{"formula": "TiAgAl", "sg": "Cmcm", "xc": "r2SCAN", "plasma frequency [eV]": 3.49, "rms Fermi velocity [×10⁵ m/s]": 4.47, "resistivity times mean free path [×10⁻¹⁶ Ω m²]": 19.3, "lowest plasma frequency [eV]": 1.97, "highest plasma frequency [eV]": 4.42, "resistivity times mean free path along best axis [×10⁻¹⁶ Ω m²]": 13.0}
{"formula": "rhombohedral Au3Pd3Zr2", "sg": "R32", "xc": "r2SCAN", "plasma frequency [eV]": 4.01, "rms Fermi velocity [×10⁵ m/s]": 5.46, "resistivity times mean free path [×10⁻¹⁶ Ω m²]": 18.1, "lowest plasma frequency [eV]": 4.00, "highest plasma frequency [eV]": 4.04, "resistivity times mean free path along best axis [×10⁻¹⁶ Ω m²]": 17.9}
{"formula": "tetragonal Co2YZn9", "sg": "I4_1/amd", "xc": "r2SCAN", "plasma frequency [eV]": 2.73, "rms Fermi velocity [×10⁵ m/s]": 3.43, "resistivity times mean free path [×10⁻¹⁶ Ω m²]": 25.1, "lowest plasma frequency [eV]": 2.70, "highest plasma frequency [eV]": 2.79, "resistivity times mean free path along best axis [×10⁻¹⁶ Ω m²]": 24.8}
{"formula": "orthorhombic MnRhSi", "sg": "Ima2", "xc": "r2SCAN", "plasma frequency [eV]": 2.70, "rms Fermi velocity [×10⁵ m/s]": 3.80, "resistivity times mean free path [×10⁻¹⁶ Ω m²]": 27.8, "lowest plasma frequency [eV]": 1.87, "highest plasma frequency [eV]": 3.74, "resistivity times mean free path along best axis [×10⁻¹⁶ Ω m²]": 14.3}
{"formula": "CaCu5-type LaNi5", "sg": "P6/mmm", "xc": "r2SCAN", "plasma frequency [eV]": 3.95, "rms Fermi velocity [×10⁵ m/s]": 3.45, "resistivity times mean free path [×10⁻¹⁶ Ω m²]": 12.4, "lowest plasma frequency [eV]": 3.68, "highest plasma frequency [eV]": 4.43, "resistivity times mean free path along best axis [×10⁻¹⁶ Ω m²]": 9.68}
{"formula": "cubic Cu4HfRh", "sg": "F-43m", "xc": "r2SCAN", "plasma frequency [eV]": 3.93, "rms Fermi velocity [×10⁵ m/s]": 3.24, "resistivity times mean free path [×10⁻¹⁶ Ω m²]": 11.2}
{"formula": "tetragonal Al4Nb2Zr", "sg": "I4/mmm", "xc": "r2SCAN", "plasma frequency [eV]": 1.92, "rms Fermi velocity [×10⁵ m/s]": 3.74, "resistivity times mean free path [×10⁻¹⁶ Ω m²]": 53.5, "lowest plasma frequency [eV]": 1.89, "highest plasma frequency [eV]": 1.98, "resistivity times mean free path along best axis [×10⁻¹⁶ Ω m²]": 51.5}
{"formula": "orthorhombic Mg2Y3Zr2", "sg": "Cmmm", "xc": "r2SCAN", "plasma frequency [eV]": 2.36, "rms Fermi velocity [×10⁵ m/s]": 2.94, "resistivity times mean free path [×10⁻¹⁶ Ω m²]": 27.8, "lowest plasma frequency [eV]": 2.15, "highest plasma frequency [eV]": 2.65, "resistivity times mean free path along best axis [×10⁻¹⁶ Ω m²]": 25.7}
{"formula": "hexagonal Mn3RuSc2", "sg": "P6_3/mmc", "xc": "r2SCAN", "plasma frequency [eV]": 1.70, "rms Fermi velocity [×10⁵ m/s]": 1.73, "resistivity times mean free path [×10⁻¹⁶ Ω m²]": 31.6, "lowest plasma frequency [eV]": 1.69, "highest plasma frequency [eV]": 1.70, "resistivity times mean free path along best axis [×10⁻¹⁶ Ω m²]": 30.7}
{"formula": "Sr8Sb5Te", "sg": "I-4", "xc": "r²SCAN+rVV10", "plasma frequency [eV]": 1.44, "rms Fermi velocity [×10⁵ m/s]": 2.30, "resistivity times mean free path [×10⁻¹⁶ Ω m²]": 59.6, "lowest plasma frequency [eV]": 1.43, "highest plasma frequency [eV]": 1.45, "resistivity times mean free path along best axis [×10⁻¹⁶ Ω m²]": 59.4}
{"formula": "hexagonal Cu13Zn3", "sg": "P-6m2", "xc": "r2SCAN", "plasma frequency [eV]": 7.65, "rms Fermi velocity [×10⁵ m/s]": 9.91, "resistivity times mean free path [×10⁻¹⁶ Ω m²]": 8.69, "lowest plasma frequency [eV]": 7.55, "highest plasma frequency [eV]": 7.86, "resistivity times mean free path along best axis [×10⁻¹⁶ Ω m²]": 8.37}
{"formula": "orthorhombic Ba2SnTe5Zn", "sg": "Cmc2_1", "xc": "r²SCAN+rVV10", "plasma frequency [eV]": 2.13, "rms Fermi velocity [×10⁵ m/s]": 5.33, "resistivity times mean free path [×10⁻¹⁶ Ω m²]": 63.3, "lowest plasma frequency [eV]": 0.27, "highest plasma frequency [eV]": 2.66, "resistivity times mean free path along best axis [×10⁻¹⁶ Ω m²]": 41.3}